According to HISS, CaC2-type yttrium dicarbide (-2% strain applied along the [110] axis) (remark: without LO-TO splitting) has a top zone-centre optical mode of 1779 cm-1.
According to r2SCAN, Pd5Bi2Sb2 in C2/m has a colour parameter L* of 82, a CIELAB a* of 1, a b* coordinate in CIELAB colour space of 3 and a C*ab of 4.
According to r2SCAN+rVV10, C12H8BrFO in Cc has an effective mass of holes in a direction inclined at 9° to [10−1] of 3.7 m_0, an effective mass of holes in the b direction of 4.5 m_0 and an effective mass of holes in a direction inclined at 3° to [101] of 44 m_0.
At the PBEsol level, FeNi5 in Cmmm (same cell size and shape as PdNi5) shows a lowest zone-center optical phonon frequency (negative if imaginary) of 171.5 cm-1.
According to LDA (VWN), B2PN in P-4m2 has a direction-averaged hole mass mh (harmonic mean) of 0.275 m_0.
According to GW (G0W0 from r2SCAN), spinel tricobalt tetraoxide has a theoretical direct gap Eg^dir of 1.95 eV, a theoretical electronic band gap Eg with SOC included of 1.92 eV, a Z factor at the valence band edge of 0.62 and a CBM quasiparticle weight Z of 0.66.
According to r2SCAN+rVV10, glassy Si23Te77 (remark: a learned potential made the glass; its conductivities tend to be high) has a minimum thermal conductivity κ_min at 300 K from the Cahill model of 0.22 W/m-K, a Cahill–Pohl κ_min in the high-temperature limit of 0.23 W/m-K, a speed of sound (longitudinal) of 2.15 km s⁻¹ and a vT of 1.17 km s⁻¹.
At the r2SCAN level, rhabdophane-type yttrium(III) phosphate (calculated at 300 K) shows a median mean free path (MFP) of heat-conducting phonons of 18 nm, a median group velocity of heat-carrying phonons of 3.5 km s⁻¹ and a median phonon scattering time for heat-carrying modes of 4.5 ps.
At the r2SCAN level, Zr6C2O in Pnnm shows a resistivity–mean free path product along the worst axis of 47.2 ×10⁻¹⁶ Ω m².
According to SevenNet-0 (machine-learned potential), MgSc2HfO6 in R3 has a B0 of 157 GPa.
At the HSE06 level, Ba2FeTaO6 (barium iron tantalate) in P4/mmm (biaxially strained by +1.6% in the (001) plane, cell otherwise fixed) (remark: not the ground state) shows a maximum site-projected spin moment of 4.241 μ_B.
At the r2SCAN level, Hf6RhBi2 in P-62m shows a colour parameter L* of 78, a CIELAB a* of 0.00, a b* coordinate in CIELAB colour space of 4 and a C*ab of 4.